Calculated properties

According to r²SCAN, Y2FeC4 (Ibam) has a mean phonon frequency (Y) of 168 cm-1, a mean phonon frequency (Fe) of 281 cm-1 and a mean phonon frequency (C) of 608 cm-1.
At the r²SCAN level, orthorhombic KLi₂As (Pmmn) shows a mean phonon frequency (K) of 95 cm-1, a mean phonon frequency (Li) of 332 cm-1 and a mean phonon frequency (As) of 118 cm-1.
At the r2SCAN+rVV10 level, rhombohedral Rb₂K₂BeAs₂ (R-3m) shows a mean phonon frequency (Rb) of 69 cm-1, a mean phonon frequency (K) of 96 cm-1, a mean phonon frequency (Be) of 452 cm-1 and a mean phonon frequency (As) of 111 cm-1.
According to r2SCAN+U, trigonal Ba₃MnSb₂O₆ (P-3m1) has a mean phonon frequency (Ba) of 96 cm-1, a mean phonon frequency (Mn) of 190 cm-1, a mean phonon frequency (Sb) of 152 cm-1 and a mean phonon frequency (O) of 317 cm-1.
According to r2SCAN+rVV10, orthorhombic Ba₂MgSb₂ (Ibam) has a mean phonon frequency (Ba) of 74 cm-1, a mean phonon frequency (Mg) of 227 cm-1 and a mean phonon frequency (Sb) of 92 cm-1.
According to r²SCAN, full-Heusler Ru₂CrGe has a mean phonon frequency of 209 cm-1, a Debye temperature of the mean phonon frequency of 401 K, a widest phonon gap of 0 cm-1, a zero point energy of 38.9 meV/atom and an isochoric specific heat at 298 K of 0.279 J/(g K).
At the r2SCAN+rVV10 level, Gd2SnI2 (P-3m1) shows a mean phonon frequency (Gd) of 95 cm-1, a mean phonon frequency (Sn) of 121 cm-1 and a mean phonon frequency (I) of 77 cm-1.
According to r²SCAN, rhombohedral NaVSe₂ (R-3m) has a mean phonon frequency of 152 cm-1, a Debye temperature of the mean phonon frequency of 291 K, a widest phonon gap of 0 cm-1, a zero point energy of 28.3 meV/atom and an isochoric specific heat at 298 K of 0.410 J/(g K).
At the r²SCAN level, rhombohedral SrGe₇P₁₂ (R-3) shows a mean phonon frequency (Sr) of 39 cm-1, a mean phonon frequency (Ge) of 193 cm-1 and a mean phonon frequency (P) of 288 cm-1.
At the r2SCAN+rVV10 level, tetragonal Tl₂HgGeTe₄ (I-42m) shows a mean phonon frequency of 83 cm-1, a Debye temperature of the mean phonon frequency of 159 K, a widest phonon gap of 71 cm-1, a zero point energy of 15.5 meV/atom and an isochoric specific heat at 298 K of 0.164 J/(g K).
According to r²SCAN, gamma-lithium metaborate has a mean phonon frequency (Li) of 441 cm-1, a mean phonon frequency (B) of 840 cm-1 and a mean phonon frequency (O) of 586 cm-1.
At the r²SCAN level, trigonal PdF₃ (palladium trifluoride) (P321) shows a mean phonon frequency of 254 cm-1, a Debye temperature of the mean phonon frequency of 488 K, a widest phonon gap of 55 cm-1, a zero point energy of 47.3 meV/atom and an isochoric specific heat at 298 K of 0.526 J/(g K).